Formula & Symmetry & Functional & Theoretical band gap [eV] \\
\hline
brownmillerite Mn2O5Sr2 & Ima2 & r2SCAN+U & 0.9 \\